Simulation summary

Y₆InAs₂Se₃ (C2/m, No. 12) was studied in r2SCAN+rVV10, where its conventional cell volume (Z = 2) equals 600.0 Å³ and its volume per atom equals 25.00 Å³.

Within DFT (PBEsol), KZnN₃O₆ (R3, No. 146) is found to have a cell volume (hexagonal axes, Z = 3) of 397.9 Å³.

FeSb₂Se₄ (R3̄m, No. 166) was studied in r2SCAN+rVV10, where its unit cell volume (hexagonal axes, 21 atoms) equals 515.1 Å³.

Within Stillinger-Weber (force field), CdHg₃Zn₂Se₆ (cadmium mercury zinc selenide) (P3m1, No. 156) is found to have a volume of the conventional unit cell (12 atoms) of 313.2 Å³.